At the r2SCAN + spin-orbit coupling level, free carriers (electrons) in AlNaP2O7 (space group P21/c) shows a largest ratio of power factor to scattering time at 300 K of 3.0 ×10¹⁰ W/(m K² s), a largest ratio of power factor to scattering time at 600 K of 8.2 ×10¹⁰ W/(m K² s) and a largest ratio of power factor to scattering time at 900 K of 15 ×10¹⁰ W/(m K² s).
According to HSE06 + spin-orbit coupling, free carriers (electrons) in SnAg2BaSe4 (space group I222) has a largest ratio of power factor to scattering time at 300 K of 7.7 ×10¹⁰ W/(m K² s), a largest ratio of power factor to scattering time at 600 K of 14 ×10¹⁰ W/(m K² s) and a largest ratio of power factor to scattering time at 900 K of 19 ×10¹⁰ W/(m K² s).